Computed values

Q: What does PET-OMAD-S (machine-learned potential) give for TaNb3As2N2 in Cm?
A: The volume of the unit cell is 220.9 Å³, the number of formula units Z is 2 and the volume per atom is 13.81 Å³.

Task: estimate the MACE-MPA-0 (machine-learned potential) result for Bi4SbO4Br in C2/m.
Answer: unit cell volume (Z = 2) 410.2 Å³

Q: What does DFT (LDA) give for Cs2TlFeF6 in Fm-3m?
A: The unit cell volume (Z = 4) is 721.2 Å³ and the volume per atom is 18.03 Å³.

Task: estimate the MACE-MPA-0 (machine-learned potential) result for wurtzite cadmium oxide.
Answer: conventional cell volume 68.14 Å³ and number of formula units Z 2

Q: What does rev-vdW-DF2 give for tetragonal K<sub>2</sub>CdF<sub>2</sub>Br<sub>2</sub> in P4/mmm, No. 123?
A: The unit cell volume (Z = 1) is 191.8 Å³ and the volume per atom is 27.40 Å³.

Q: What does PET-OMat (a learned potential that was trained on PBE), at its own relaxed structure and not DFT's give for C15 GdFe<sub>2</sub> in Fd-3m, No. 227?
A: The volume of the conventional unit cell (24 atoms) is 381.6 Å³.

Task: estimate the DFT-HSE06 result for rhombohedral BaReF<sub>6</sub> in R-3m, No. 166.
Answer: volume of the conventional unit cell (hexagonal axes) 365.9 Å³ and number of formula units Z 3

Task: estimate the r2SCANh result for NaMg5CdInO8 in Immm.
Answer: cell volume 335.4 Å³ and number of atoms in the cell 32

Task: estimate the DFT-PBEsol result for tetragonal Y<sub>2</sub>CH<sub>2</sub> in I-4m2, No. 119.
Answer: unit cell volume (Z = 2) 210.2 Å³ and volume per atom 21.02 Å³

Q: What does DFT-r2SCAN give for tetragonal Lu<sub>5</sub>Ni<sub>2</sub>Sb in I4/mcm, No. 140?
A: The unit cell volume is 715.8 Å³ and the number of atoms in the cell is 32.

Task: estimate the DFT-r2SCAN result for monoclinic LuWN<sub>3</sub> in C2/c, No. 15.
Answer: cell volume 564.0 Å³ and number of formula units Z 8

Q: What does DFT-r2SCAN give for monoclinic Cs<sub>2</sub>AuGaH<sub>6</sub> in Cm, No. 8?
A: The volume of the unit cell (20 atoms) is 408.7 Å³.

Task: estimate the DFT-r2SCAN result for Zn6Se2Te3S in P1.
Answer: volume of the conventional unit cell 299.4 Å³ and number of atoms in the cell 12

Task: estimate the PET-OMat-S (machine-learned potential) result for TiNbSi4 in F222.
Answer: cell volume V 348.1 Å³, number of atoms in the cell 24 and volume per atom 14.50 Å³

Q: What does DFT-PBEsol give for orthorhombic BaCd<sub>2</sub> in Imma, No. 74?
A: The volume of the conventional unit cell is 362.3 Å³ and the number of atoms in the cell is 12.

Q: What does PET-MAD-S 1.6 (machine-learned potential) give for rhombohedral LaIr<sub>3</sub> in R-3m, No. 166?
A: The unit cell volume (hexagonal axes) is 672.1 Å³ and the number of atoms in the cell is 36.

Task: estimate the DFT-r2SCAN result for monoclinic La<sub>4</sub>GeSb in P2<sub>1</sub>/m, No. 11.
Answer: unit cell volume 394.0 Å³ and number of formula units Z 2

Task: estimate the r2SCAN+rVV10 result for monoclinic NaGeVSe<sub>3</sub> in P2<sub>1</sub>/m, No. 11.
Answer: cell volume 273.1 Å³, number of formula units Z 2 and volume per atom 22.76 Å³

Q: What does DFT-r2SCAN give for monoclinic HfSi<sub>7</sub>C<sub>8</sub> in Pm, No. 6?
A: The cell volume V is 176.0 Å³, the number of atoms in the cell is 16 and the volume per atom is 11.00 Å³.

Task: estimate the DFT-r2SCAN result for rhombohedral LiBa<sub>2</sub>Sr<sub>2</sub>CeCd<sub>4</sub>As<sub>7</sub> in R3m, No. 160.
Answer: unit cell volume (hexagonal axes, Z = 3) 1389 Å³

Task: estimate the DFT-HSE06 result for triclinic VRuCoPt in P-1, No. 2.
Answer: volume of the conventional unit cell 50.67 Å³ and number of atoms in the cell 4

Task: estimate the DFT-r2SCAN result for cubic Cu<sub>2</sub>NiIn in Fm-3m, No. 225.
Answer: conventional cell volume 213.9 Å³ and number of atoms in the cell 16

Q: What does DFT-PBEsol give for Ti<sub>2</sub>GaC MAX phase in P6<sub>3</sub>/mmc, No. 194?
A: The volume of the unit cell is 106.7 Å³ and the number of atoms in the cell is 8.

Task: estimate the BLYP result for B2 CuZn.
Answer: volume of the conventional unit cell (Z = 1) 27.78 Å³

Task: estimate the r2SCAN+rVV10 result for hexagonal Au<sub>2</sub>RuSe<sub>3</sub> in P6<sub>3</sub>/mmc, No. 194.
Answer: volume of the conventional unit cell 249.8 Å³ and number of formula units Z 2

Q: What does DFT-HSE06 give for UAg2Si2 in I4/mmm?
A: The unit-cell volume (Z = 2) is 188.9 Å³.

Q: What does DFT-r2SCAN give for monoclinic cesium lithium tungstate in Cc, No. 9?
A: The unit-cell volume (Z = 4) is 575.1 Å³.

Q: What does r2SCAN+rVV10+SOC give for orthorhombic TaNbPt<sub>4</sub>Al<sub>10</sub> in Cmmm, No. 65?
A: The conventional cell volume is 483.1 Å³, the number of formula units Z is 2 and the volume per atom is 15.10 Å³.

Q: What does DFT-PBE give for rhombohedral Pd<sub>4</sub>SiGe<sub>3</sub> in R3, No. 146?
A: The unit-cell volume (hexagonal axes) is 379.1 Å³, the number of formula units Z is 3 and the volume per atom is 15.79 Å³.

Task: estimate the DFT-r2SCAN result for MgHf4C3N2 in R-3m.
Answer: unit-cell volume (hexagonal axes) 360.6 Å³ and number of formula units Z 3

Task: estimate the DFT-r2SCAN result for hexagonal Ca<sub>2</sub>PtGe<sub>3</sub> in P6/mmm, No. 191.
Answer: unit cell volume 262.0 Å³ and number of atoms in the cell 12

Q: What does r2SCAN+rVV10 give for HfV2Se6 in C2/m?
A: The cell volume V is 398.8 Å³, the number of atoms in the cell is 18 and the volume per atom is 22.15 Å³.